Computed values

formula; symmetry; functional; result
L12 ErPt3; -; r2SCAN; "shear elastic modulus 82.2 GPa; Young's modulus 216 GPa; ν 0.32; ρ 18.6 g/cm³; modulus of hydrostatic compression 196 GPa; universal anisotropy index A^U 0.26"
V5Co; Cmmm; r2SCAN; shear elastic modulus 67 GPa